DFT results

r2SCAN+U+rVV10 run on CaCr2F12 in P-1 finished: E_above_hull = 0.0 meV/atom, theoretical density = 3.17 g cm⁻³
r2SCAN meta-GGA run on monoclinic LaCl₂F in C2/c finished: effective mass of holes at 5° to the c-axis = 1.1 m_0, mh at 5° to the (100) plane normal = 8.5 m_0, effective mass of holes in the b direction = 16 m_0
r2SCAN with spin–orbit coupling run on orthorhombic Cu₂ZnGeSe₂S₂ in Pmn2₁, p-type conduction (remark: The undoped crystal's own electrons and holes change the coefficient by 10 μV/K or more up to 10¹⁸ per cm³ at 600 K and up to 10¹⁹ at 900 K, and the second set's often at heavier doping and lower temperature too. Those values, of which some even have their sign reversed, hang on the gap, and on giving electrons and holes the same relaxation time. r2SCAN usually makes a gap too narrow. HSE06 gives these bands a gap of 1.45 eV) finished: Seebeck coefficient at 600 K and a carrier concentration of 1e+18 cm⁻³ = 569 μV/K, Seebeck coefficient at 600 K and a carrier concentration of 1e+19 cm⁻³ = 388 μV/K, Seebeck coefficient at 600 K and a carrier concentration of 1e+20 cm⁻³ = 208 μV/K, Seebeck coefficient at 600 K and a carrier concentration of 1e+21 cm⁻³ = 100 μV/K
DFT (PBEsol) run on cubic IrAsSe in P2₁3 finished: volume = 17.5 Å³/atom
DFT (PBEsol) run on rhombohedral KLaO₂ in R3m finished: c11 = 158.9 GPa, c12 = 55.75 GPa, c13 = 18.59 GPa, c33 = 109.1 GPa, c44 = -2.58 GPa
r2SCAN+rVV10 run on RbNaAgP in P21/m finished: principal component of the electric field gradient at the rubidium site = 2.37 ×10²¹ V/m², EFG asymmetry (Rb) = 0.76, magnitude of the Rb quadrupole coupling constant = 7.66 MHz, frequency of the uppermost Rb NQR line = 4.18 MHz, principal component of the electric field gradient at the sodium site = 1.44 ×10²¹ V/m², EFG asymmetry (Na) = 0.25
DFT (PBEsol) run on trigonal W₂Si in P3̄1m, (0001)-plane biaxial strain: +2% (remark: doubtful: two programs disagree under PBEsol) finished: extinction coefficient at 589 nm = 2.445
HSE06 hybrid DFT run on rhombohedral Na₃Li₃MnI₈ in R3̄m finished: calculated minimum direct energy gap = 4.25 eV, calculated E_gap with SO coupling = 4.17 eV
r2SCAN meta-GGA run on rhombohedral KErO₂ in R3̄m (remark: 4f levels left out) finished: E_above_hull = 0.0 meV/atom, theoretical density = 6.36 g cm⁻³ [observed: density 6.25 g/cm³ (α-NaFeO2 type, X-ray density)]
r2SCAN meta-GGA run on Ti6Al2C in P-3m1 finished: bulk modulus = 128 GPa
a dielectric-dependent hybrid with spin–orbit coupling run on CaZr₀.₅Sn₀.₅O₃/K₀.₅Ag₀.₅Ta₀.₅Sb₀.₅O₃ (substrate: K₀.₅Ag₀.₅Ta₀.₅Sb₀.₅O₃(001)) finished: hole barrier from CaZr₀.₅Sn₀.₅O₃ into K₀.₅Ag₀.₅Ta₀.₅Sb₀.₅O₃ = -0.511 eV, calculated energy gap of CaZr₀.₅Sn₀.₅O₃ = 6.770 eV, calculated energy gap of K₀.₅Ag₀.₅Ta₀.₅Sb₀.₅O₃ = 4.777 eV
r2SCAN meta-GGA run on orthorhombic Ca₃Ru₂Zn₉ in Immm finished: volume = 17.9 Å³/atom
PET-MAD-S 1.6 (machine-learned potential) run on monoclinic Ca₆Se₃O₂ in C2/m finished: frequency of the lowest Γ-point optical mode (negative values denote imaginary frequencies) = 46.41 cm^-1
r2SCAN meta-GGA run on Y2Ni16Al in R3m finished: volume dependence of the magnetic moment, ∂ln m/∂ln V = 1.70, B = 172 GPa
r2SCAN with spin–orbit coupling run on Mg3ZnS4 in P-43m, holes finished: peak thermoelectric power factor per relaxation time at 300 K = 24 ×10¹⁰ W/(m K² s), peak thermoelectric power factor per relaxation time at 600 K = 62 ×10¹⁰ W/(m K² s), peak thermoelectric power factor per relaxation time at 900 K = 87 ×10¹⁰ W/(m K² s)
r2SCAN meta-GGA run on monoclinic Mg₂Si₂AsP₃ in C2 (remark: signs depend on the cell's orientation) finished: electronic contribution to the Pockels coefficient r32 = 2.24 pm/V, electronic contribution to the Pockels coefficient r43 = 2.30 pm/V, electronic contribution to the Pockels coefficient r61 = -2.23 pm/V, electronic contribution to the Pockels coefficient r12 = -2.18 pm/V, electronic contribution to the Pockels coefficient r41 = 1.66 pm/V, electronic contribution to the Pockels coefficient r52 = 1.57 pm/V
DFT (PBEsol) run on rhombohedral Ti₆NbMoC₄ in R3m finished: ΔHf = -0.62 eV/atom
HSE06 hybrid DFT run on tetragonal beta-Bi₂O₃ finished: calculated Eg = 2.68 eV [observed: band gap 2.58 eV (β, indirect)]
r2SCAN+rVV10 run on triclinic C₁₁H₁₉Cl₂FeN₂PS in P1̄ finished: number of electrons in occupied 2p states per N atom = 3.4, occupied N 2p band centre relative to the VBM = -6.24 eV, number of electrons in occupied 1s states per H atom = 0.6, occupied H 1s band centre relative to the VBM = -6.35 eV, number of electrons in occupied 3d states per Fe atom = 6.3, occupied Fe 3d band centre relative to the VBM = -3.04 eV
r2SCAN+rVV10 run on triclinic C₁₀H₁₂CdCl₂CuN₄O₇ in P1̄ finished: average partial charge on chlorine by Bader partitioning = -0.69 e
r2SCAN meta-GGA run on trigonal RbSc(SeO₄)₂ in P3̄ finished: magnitude of the Sc quadrupole coupling constant = 4.30 MHz, frequency of the uppermost Sc NQR line = 0.920 MHz, principal component of the electric field gradient at the selenium site = -6.74 ×10²¹ V/m², EFG asymmetry (Se) = 0.00
HSE06 with spin–orbit coupling run on Dion–Jacobson layered perovskite CsLaNb₂O₇, free carriers (electrons) finished: Seebeck coefficient at 600 K and a carrier concentration of 1e+18 cm⁻³ = -576 μV/K, Seebeck coefficient at 600 K and a carrier concentration of 1e+19 cm⁻³ = -378 μV/K, Seebeck coefficient at 600 K and a carrier concentration of 1e+20 cm⁻³ = -189 μV/K, Seebeck coefficient at 600 K and a carrier concentration of 1e+21 cm⁻³ = -40 μV/K
r2SCAN meta-GGA run on monoclinic SrTiO₃ in P2₁/m finished: frequency of the lowest Γ-point optical mode (negative values denote imaginary frequencies) = 62.76 cm^-1
DFT (PBEsol) run on orthorhombic Ir₄Ga₅P in Pna2₁ finished: volume = 15.0 Å³/atom